* GeMn7 (Fm-3m, no. 225): r²SCAN unit cell volume 485.8 Å³, number of formula units Z 4
* Co6Fe5Si (Immm, no. 71): PET-OMat-S (machine-learned potential) unit cell volume (Z = 2) 272.5 Å³
* tetravanadium heptoxide (V4O7) (P-1, no. 2): HSE06+D3 volume of the unit cell (22 atoms) 216.5 Å³
* AlAs3In4N2 (R3m, no. 160): GGA-PBEsol cell volume (hexagonal axes, 30 atoms) 644.6 Å³, volume per atom 21.49 Å³
* CuMg2Sc (F-43m, no. 216): rev-vdW-DF2 conventional cell volume 301.7 Å³, number of formula units Z 4
* ZrSi6CGe6 (R3m): r²SCAN unit cell volume (hexagonal axes, Z = 3) 848.0 Å³
* BaAgAs (P63/mmc): MACE-MPA-0 (machine-learned potential) unit cell volume 169.7 Å³, number of atoms in the cell 6
* NaBO2 (P21/c): r²SCAN volume of the conventional unit cell (16 atoms) 205.0 Å³